First-principles data

r²SCAN with HSE06 band edges run on Al4 Ca1 S7 (Pmn21, #31), F_S, Wyckoff site 4b, x = 0.12, y = 0.31, z = 0.31, growth conditions minimizing the defect formation energy finished: defect formation enthalpy with the Fermi energy at midgap = 0.63 eV
DFT (r2SCAN) run on palladium diantimonide (Pnnm, #58) finished: Sb quadrupolar coupling constant CQ (absolute value) = 93.5 MHz, highest ν_NQR(Sb) = 28.0 MHz
r²SCAN+rVV10 run on Al5 Sb3 Se3 (Pmm2, #25) finished: B/G = 1.85, longitudinal sound velocity vL = 4.18 km s⁻¹, S-wave velocity VS = 2.34 km s⁻¹, average speed of sound = 2.61 km s⁻¹, Debye temperature = 256 K, amorphous limit of the lattice thermal conductivity = 0.54 W/(m K)
r²SCAN+U run on F6 Rb1 Tl2 V1 (P21/c, #14) finished: average on-site plus induced spin moment μs per V = 2 μB
DFT (r2SCAN) run on Ca1 Mg1 Pd1 (Pnma, #62) finished: Mg quadrupolar coupling constant CQ (absolute value) = 1.55 MHz, highest ν_NQR(Mg) = 0.466 MHz, principal component of the electric field gradient at the palladium site = -3.95 ×10²¹ V/m², electric field gradient asymmetry η at the palladium nucleus = 0.59, Pd quadrupolar coupling constant CQ (absolute value) = 63.0 MHz, highest ν_NQR(Pd) = 17.8 MHz
DFT (r2SCAN) run on Cu3 La2 Si1 (Fmmm, #69) finished: K0 = 78 GPa
r²SCAN+rVV10 run on MgCl2·12H2O (P21/c, #14) finished: theoretical minimum direct band gap = 5.89 eV
rVV10 run on In3Ga3Se4Te2 (Cm) finished: V/N = 30 Å³ per atom